First-principles data

tetragonal ordered Mg₀.₂₅Hg₀.₂₅Cd₀.₅S [I4̄2m], temperature: 300, mass of: S, mass: 79.0
functional: Boltzmann equation in r2SCAN+rVV10, with S's mass set to 79
wave-like tunneling fraction of the lattice thermal conductivity at 300 K from the Boltzmann transport equation in r2SCAN with the mass of one element altered: 6.13 %
four-phonon scattering fraction for heat-carrying modes at 300 K from the Boltzmann transport equation with r2SCAN and an altered atomic mass for one element: 28.4 %
mean free path above which phonons carry half of the heat at 300 K (Boltzmann transport equation, r²SCAN, altered mass for one element): 45.9 nm
κ_L along a at 300 K (BTE, r2SCAN, one element's mass modified): 1.93 W m-1 K-1
phonon thermal conductivity along the b axis at T = 300 K from r²SCAN Boltzmann transport calculations with the mass of one atomic species modified: 1.93 W m-1 K-1
phonon thermal conductivity in the c direction at 300 K from the BTE with r2SCAN force constants and one element assigned a different mass: 1.70 W m-1 K-1

rhombohedral Ag₃NSeO₃ [R3c], Hᵢ center, μ_i fixed by the host's decomposition phases
functional: r2SCAN with HSE06 band edges
remark: further charges may be stable
E_f(q = +1, E_F = E_VBM): 0.03 eV
E_f(q = -1, E_F = E_VBM): 4.41 eV

trigonal Cs₃Mg₂PuBr₉ [P3̄m1]
functional: r2SCAN+U
net magnetic moment μ: 0.40 μ_B/atom

monoclinic V₃(PO₄)₄ [P2₁/c]
functional: r2SCAN+U
C11: 123 GPa
C12: 44.5 GPa
C13: 34.4 GPa
C22: 154 GPa
C23: 19.9 GPa
C33: 58.2 GPa